compound; symmetry; theory; remark; result
CoMnSe2; P-4m2; r²SCAN+rVV10; doubtful: it relaxed to a cell whose proportions differ from the given one's by over 8%; volume of the unit cell (4 atoms) 88.70 Å³
ordered CuIn0.5Ga0.25Al0.25S2; P-4; DFT-r2SCAN; -; "unit cell volume 317.0 Å³; number of atoms in the cell 16"
Ge9Si; I-4; DFT-HSE06; -; "cell volume 451.9 Å³; number of formula units Z 2"
BaO2Zr; R3m; DFT-PBE; -; unit cell volume (hexagonal axes, 12 atoms) 252.0 Å³
CoGaLa2Ni; Imm2; DFT-r2SCAN; -; "volume of the unit cell 208.1 Å³; number of formula units Z 2"
C4CaFe4La3; I4mm; BEEF-vdW; -; cell volume (24 atoms) 406.4 Å³
AlAs2Cu3; Pmm2; r²SCAN+rVV10; -; volume of the conventional unit cell (Z = 13) 1271 Å³
Nb7Pt; R-3m; SevenNet-l3i5 (machine-learned potential); -; "unit cell volume (hexagonal axes) 869.8 Å³; number of formula units Z 6"
Ga2N2SbTi3; P3m1; SG4; -; "cell volume 119.5 Å³; number of formula units Z 1"
MgCd2HgSe4; I-42m; PET-OMAD-S (machine-learned potential); -; "cell volume 444.3 Å³; number of atoms in the cell 16; volume per atom 27.77 Å³"
CaMoSe4; I41/a; PET-MAD-S 1.6 (machine-learned potential); -; conventional cell volume (24 atoms) 652.6 Å³
Cu5O6Zn; Amm2; MACE-MPA-0 (machine-learned potential); -; "conventional cell volume 269.5 Å³; number of formula units Z 2"